DFT results

r²SCAN predicts that tetragonal O8PVY2 (I-4m2) (temperature: 300) has a r2SCAN Boltzmann-transport lattice thermal conductivity κl along the best-conducting direction at 300 K of 11.36 W/(m·K), a Tr(κL)/3 of the isotopically pure material at 300 K (BTE, r2SCAN functional) of 9.07 W/(m·K), a r2SCAN BTE 4ph share of heat-carrying phonon scattering at T = 300 K of 6.6 %, a Λ at κ_cum/κL = 0.5 (r2SCAN phonon BTE, 300 K) of 30.7 nm, a lattice contribution to the thermal conductivity along a at 300 K (Boltzmann transport, r2SCAN functional) of 7.91 W/(m·K) and a b-axis lattice thermal conductivity at 300 K from the Boltzmann transport equation with r2SCAN of 7.91 W/(m·K).